## c-Zr$_3$N$_4$ (I$\bar{4}$3d)
r2SCAN+D3 results
unit cell volume (28 atoms): 306.9 Å³

## AlIrNbLi (F$\bar{4}$3m)
MACE-MPA-0+D3(BJ) (machine-learned potential) results
volume of the conventional unit cell: 226.6 Å³
number of formula units Z: 4

## GeP (P$\bar{6}$m2)
PBEsol+D3(BJ) results
unit cell volume: 32.71 Å³
number of formula units Z: 1
volume per atom: 16.36 Å³

## In5AlP4Bi2 (P3m1)
PET-OMat-S (machine-learned potential) results
conventional cell volume (12 atoms): 350.1 Å³

## Co$_2$ScP$_2$ (P4/nmm)
r2SCAN results
unit-cell volume (Z = 2): 127.6 Å³
volume per atom: 12.76 Å³

## Ti$_2$PbSnO$_6$ (I4mm)
MACE-MPA-0+D3(BJ) (machine-learned potential) results
unit-cell volume: 278.4 Å³
number of formula units Z: 2
volume per atom: 13.92 Å³

## Au$_2$Mg$_2$SrSi$_2$ (R$\bar{3}$m)
PBEsol results
volume of the conventional unit cell (hexagonal axes): 425.1 Å³
number of atoms in the cell: 21

## Hf$_4$C$_3$N (R$\bar{3}$m)
PBE results
cell volume (hexagonal axes): 294.9 Å³
number of formula units Z: 3

## PbBaTe$_2$ (R3m)
PET-MAD-S 1.6 (machine-learned potential) results
cell volume (hexagonal axes): 469.0 Å³
number of atoms in the cell: 12
volume per atom: 39.09 Å³

## Al$_4$Co (R$\bar{3}$m)
EAM (force field) results
conventional cell volume (hexagonal axes, 15 atoms): 232.0 Å³

## Zn$_2$Be$_2$TeSe$_3$ (Pm)
PBEsol results
cell volume: 166.2 Å³
number of formula units Z: 1

## Ag$_6$TiZr$_2$Hf$_3$ (Cmm2)
HSE06 results
conventional cell volume (Z = 2): 464.0 Å³

## Bi$_3$Sb$_2$Se (Immm)
HSE06 results
cell volume V: 364.6 Å³
number of formula units Z: 2
volume per atom: 30.38 Å³

## C54 TiGe2 (Fddd)
LDA results
cell volume: 363.4 Å³
number of atoms in the cell: 24

## V$_2$S$_3$Se (Pm)
r2SCAN+rVV10 results
volume of the conventional unit cell (6 atoms): 109.9 Å³
volume per atom: 18.32 Å³

## Al$_5$Rh$_4$Ni (P4/m)
PBEsol results
cell volume (Z = 1): 128.9 Å³

## V$_3$Mn$_2$O$_8$ (P6$_3$mc)
r2SCAN+rVV10 results
unit cell volume: 272.0 Å³
number of formula units Z: 2
volume per atom: 10.46 Å³

## ZnCs₂H₄ (I4/mmm)
r2SCAN results
unit cell volume (14 atoms): 257.6 Å³
volume per atom: 18.40 Å³

## Hf$_3$P$_4$ (P4/mmm)
r2SCAN+rVV10 results
cell volume: 496.7 Å³
number of formula units Z: 4
volume per atom: 17.74 Å³

## TiPtNiZn (I-4m2)
vdW-DF results
unit cell volume (Z = 2): 115.8 Å³

## Ba2ZnWO6 (Fm-3m)
PET-OMAD-S (machine-learned potential) results
cell volume V: 530.8 Å³
number of atoms in the cell: 40
volume per atom: 13.27 Å³

## WS$_2$ (P$\bar{6}$m2)
CHGNet 0.3.0+D3(BJ) (machine-learned potential) results
cell volume V (3 atoms): 55.53 Å³

## Ga$_3$Al$_3$Ni$_4$Mo$_2$ (I4/mmm)
BEEF-vdW results
volume of the unit cell: 320.2 Å³
number of formula units Z: 2

## Sr2CoPdO4 (I4/mmm)
HSE06 results
volume of the unit cell (16 atoms): 219.4 Å³
volume per atom: 13.71 Å³